First-principles data

YNiGa2 (Cmcm) was studied in r2SCAN, where its hyperbolic window width equals 0.00 eV and its absorptive part ε2 of the interband dielectric function averaged from 800 to 2500 nm equals 27.
Within r2SCAN, BaRhPdSn2 (P4/nmm) is found to have a hyperbolic window width of 0.00 eV and an absorptive part ε2 of the interband dielectric function averaged from 800 to 2500 nm of 35.